Within LDA, HfRuI6 in P-31m is found to have a unit cell volume (8 atoms) of 263.5 Å³. Within rev-vdW-DF2, CrPtTe4 in P2/m is found to have a unit cell volume (6 atoms) of 152.9 Å³ and a volume per atom of 25.48 Å³. Within r²SCAN+U, strontium lanthanum copper oxide (SrLa2Cu2O6) in I4/mmm is found to have a unit cell volume (22 atoms) of 295.0 Å³. Within B3LYP, Si2Se in Cmcm is found to have a unit cell volume of 426.0 Å³ and a number of formula units Z of 4. Within r²SCAN+rVV10, potassium praseodymium iodide (KPrI6) in P2/m is found to have a unit cell volume of 360.2 Å³ and a number of atoms in the cell of 8. orthorhombic perovskite barium metatitanate was studied in LDA, where its unit cell volume (Z = 2) equals 122.7 Å³. ferric antimonate in I4_1md was studied in r²SCAN+U, where its unit cell volume (24 atoms) equals 266.2 Å³. scandium nickel germanide (ScNi2Ge3) in I4/mmm was studied in r2SCAN, where its unit cell volume equals 371.3 Å³, its number of atoms in the cell equals 24 and its volume per atom equals 15.47 Å³. Within r²SCAN+rVV10, Cu3SF in P1 is found to have a unit cell volume of 1073 Å³ and a number of formula units Z of 16. Within r²SCAN+U, potassium cobalt molybdenum oxide (K2CoMo3O11) in C2/c is found to have a unit cell volume (68 atoms) of 827.6 Å³ and a volume per atom of 12.17 Å³. Within BLYP, Nb2ReZn intermetallic in P4/mmm is found to have a unit cell volume (Z = 1) of 68.94 Å³. Within r²SCAN+rVV10, GaBi2 in P6/mmm is found to have a unit cell volume (Z = 1) of 86.49 Å³. Ge2SnSe2Te2 in C2/m was studied in vdW-DF-cx, where its unit cell volume (Z = 2) equals 386.4 Å³ and its volume per atom equals 27.60 Å³. tantalum tungsten iridium carbide (TaW3IrC4) in P6_3mc was studied in r2SCAN, where its unit cell volume (Z = 2) equals 200.5 Å³. Within r²SCAN+rVV10, strontium lead iodide (Sr2PbI6) in C2/m is found to have a unit cell volume of 800.8 Å³ and a number of formula units Z of 2. Within r2SCAN, zirconium rhodium telluride (Zr6RhTe2) in P-62m is found to have a unit cell volume of 195.5 Å³, a number of formula units Z of 1 and a volume per atom of 21.72 Å³. yttrium rhodium oxide (YRhO3) in R-3c was studied in r2SCAN, where its unit cell volume (hexagonal axes, 30 atoms) equals 342.0 Å³. Within LDA, wurtzite boron monophosphide is found to have a unit cell volume of 45.30 Å³ and a number of formula units Z of 2. In2GaN2Sb in Imm2 was studied in PBEsol, where its unit cell volume (12 atoms) equals 225.3 Å³. Within r2SCAN, Nb2NiPd9 intermetallic in P4/mmm is found to have a unit cell volume (12 atoms) of 179.2 Å³. Within r2SCAN, L12 Ni3Mn in Pm-3m is found to have a unit cell volume of 44.69 Å³, a number of formula units Z of 1 and a volume per atom of 11.17 Å³. Zr2Pt3Pd3 intermetallic in Pmmm was studied in SevenNet-l3i5 (machine-learned potential), where its unit cell volume (Z = 1) equals 132.4 Å³ and its volume per atom equals 16.55 Å³. Within PBE, lithium copper telluride (Li4Cu2Te3) in I4/mmm is found to have a unit cell volume (Z = 2) of 387.4 Å³ and a volume per atom of 21.52 Å³. Hf3Te2SH3Br3 in Cm was studied in MACE-MPA-0+D3(BJ) (machine-learned potential), where its unit cell volume equals 469.1 Å³ and its number of atoms in the cell equals 24. Within HSE06+D3(BJ), Pt5S3Se5Te2 in P3m1 (remark: doubtful: it relaxed to a cell whose proportions differ from the given one's by over 8%) is found to have a unit cell volume (15 atoms) of 287.0 Å³. Within r²SCAN+rVV10, Zn3NiTe5 in P1 is found to have a unit cell volume (72 atoms) of 1923 Å³. Within r2SCAN, LiCuInGaTe4 in I-4 is found to have a unit cell volume (Z = 2) of 480.0 Å³. β-silver orthovanadate was studied in r²SCAN+rVV10, where its unit cell volume (Z = 2) equals 238.6 Å³ and its volume per atom equals 14.91 Å³. iron gallium nitride (Fe7GaN2) in P4/mmm was studied in SCAN (remark: doubtful), where its unit cell volume equals 108.7 Å³ and its number of formula units Z equals 1. Within optB88-vdW, zinc-blende ZnS is found to have a unit cell volume of 160.3 Å³ and a number of atoms in the cell of 8. actinium beryllium oxide (Ac4Be3O9) in P2_1 was studied in r2SCAN, where its unit cell volume (Z = 2) equals 452.2 Å³. Within r²SCAN+rVV10, LaYGeS in R3m is found to have a unit cell volume (hexagonal axes) of 308.6 Å³, a number of formula units Z of 3 and a volume per atom of 25.72 Å³.